Pm-3m LaPd3(100) on P21/c Ag2SiS3(001) by r2SCAN+rVV10 → shortest interatomic distance across the interface 2.38 angstrom, interface dipole 0.236 eV
P41212 Ti5Si4(001) on I-42d ZnSiAs2(110) by r2SCAN+rVV10 → shortest interatomic distance across the interface 2.28 angstrom, interface dipole -1.13 eV
HoTe (100) [Fm-3m] on top of InPO4 (112) [Cmcm] by r2SCAN+rVV10 → shortest interatomic distance across the interface 2.06 angstrom, interface dipole -1.53 eV
Ag3Sn (001) [Pmmn] on top of Sc2S3 (001) [Fddd] by r2SCAN+rVV10 → shortest interatomic distance across the interface 2.53 angstrom, interface dipole 0.05 eV
HfH2 (101) [I4/mmm] on top of CuBSe2 (110) [I-42d] by r2SCAN+rVV10 → shortest interatomic distance across the interface 2.24 angstrom, interface dipole -0.70 eV
P41212 SiO2(001) on I4/mmm Ca4P2O(001) by r2SCAN+rVV10 → shortest interatomic distance across the interface 2.17 angstrom
Rh2P (111) [Fm-3m] on top of GeSe (100) [Pnma] by r2SCAN+rVV10 → shortest interatomic distance across the interface 2.43 angstrom, interface dipole 0.32 eV
C2/c YNbO4(010) on Fd-3m C(110) by r2SCAN+rVV10 → shortest interatomic distance across the interface 1.45 angstrom
Pb2ZrTiO6 (100) [I4mm] [perovskite (110)] on top of CuGaSe2 (110) [I-42d] by r2SCAN+rVV10 → shortest interatomic distance across the interface 1.85 angstrom, interface dipole -2.17 eV
C (111) [Fd-3m] on top of In4Te3 (010) [Pnnm] by r2SCAN+rVV10 → shortest interatomic distance across the interface 2.26 angstrom
Na3AgO2 (001) [Ibam] on top of Cu2ZnSnS4 (100) [I-4] by r2SCAN+rVV10 → shortest interatomic distance across the interface 2.70 angstrom
LiPb (10-11) [R-3m] on top of BP (110) [F-43m] by r2SCAN+rVV10 → shortest interatomic distance across the interface 2.35 angstrom, interface dipole -2.42 eV